DFT results

Formula & Space group & Method & Bulk modulus K [GPa] \\
\hline
tetragonal lanthanum platinum silver silicide (La2Pt3AgSi4) & P-4m2 & DFT (r2SCAN) & 141 \\